First-principles data

Compound & Space group & System & Theory & Remark & Result \\
\hline
tetragonal TiZr2Si2 & No. 127 & - & PBEsol & without LO-TO splitting & top zone-centre optical mode 429 1/cm \\
rhombohedral MgCrF6 & No. 148 & - & r2SCAN+U & - & ratio of bulk modulus to shear modulus 0.78; longitudinal sound velocity 4.82 km s⁻¹; transverse sound velocity 3.31 km s⁻¹; average sound velocity 3.61 km s⁻¹; θ_D 469 K; κ_L,min 1.2 W/m-K \\
monoclinic SrOBr & No. 12 & constrained to the CaOBr lattice & r2SCAN+D3(BJ) & without LO-TO splitting & top zone-centre optical mode 905 1/cm \\
SrCd2Sb2 & P-3m1 & - & r2SCAN+rVV10 & - & calculated density 6.11 g/cc; ΔE vs. competing phases -60 meV atom⁻¹; cohesive energy of the solid 2.68 eV atom⁻¹ \\
V4Mo9N14 & P63/m & - & r2SCAN & - & theoretical energy band gap 0.0 eV \\
monoclinic Bi2In4S9 & No. 11 & at T = 300 K & r2SCAN+rVV10 & - & lattice thermal conductivity (κ_l) along [100] 0.49 W/m-K; b-axis lattice thermal conductivity 1.4 W/m-K; lattice thermal conductivity κ_l in the c direction 0.52 W/m-K \\
hexagonal KInSi & No. 187 & - & PBEsol & - & lowest zone-centre optic mode frequency (negative when imaginary) 74.13 1/cm \\
rhombohedral SrCu4Sb2 & No. 166 & - & HSE06 & - & theoretical energy band gap 0.0 eV \\
trigonal Sc2Ru3Sn & No. 164 & - & r2SCAN & metallic, and in good metals electrons carry most of the heat & ratio of bulk modulus to shear modulus 2.19; longitudinal sound velocity 5.64 km s⁻¹; transverse sound velocity 3.00 km s⁻¹; average sound velocity 3.35 km s⁻¹; θ_D 394 K; κ_L,min 1.0 W/m-K \\
Y2Ni3B6 & Cmmm & - & r2SCAN & - & real part of the relative permittivity at 633 nm -4.8; imaginary part of the relative permittivity at 633 nm 18 \\
rhombohedral Mg2HgZn2Te5 & No. 160 & - & HSE06 & - & atomic volume 32 Å³/atom \\
orthorhombic Ag4AuZn & No. 38 & - & r2SCAN & - & free-carrier plasma energy without interband screening 7.71 eV; minimum Drude plasma frequency over polarization directions 7.16 eV; plasmonic figure of merit −ε′/ε″ at 633 nm 3.6; solar energy absorption of an opaque layer 14 %; T_vis of a 10 nm film 42 %; spectral extent of optical hyperbolicity 0.00 eV \\